DFT results

1. RbNdTe2 (space group R-3m): r2SCAN + SOC S_undoped(900 K) with DOS scattering 355 μV/K